Calculations on CeAgBr4 (P2/m, #10) with r2SCAN+rVV10 yield a cohesive energy (E_coh) of 3.74 eV/atom and a mass per unit volume of 5.00 g/cc.

Calculations on Sr2NpTe4 (Pbam) with r2SCAN+rVV10 yield a cohesive energy (E_coh) of 4.25 eV/atom and a mass per unit volume of 5.94 g/cc.

With r2SCAN, we obtain for Zr4AlN2 (P63/mmc) a cohesive energy (E_coh) of 6.39 eV/atom and a Fermi-level density of states of 0.575 per eV per atom.

With r2SCAN, we obtain for Sr3Au (P4/mmm, #123) a cohesive energy (E_coh) of 2.59 eV/atom, a mass per unit volume of 4.73 g/cc and a SOC-corrected formation energy of -0.393 eV/atom.